Computed values

formula & symmetry & functional & volume of the unit cell [Å³] & number of formula units Z \\
\hline
pyrite-type rhodium diselenide & #205 & r²SCAN0 & 220.3 & 4 \\
MgSnTa2O8 & Amm2 & PET-OMat-S (machine-learned potential) & 338.7 & 2 \\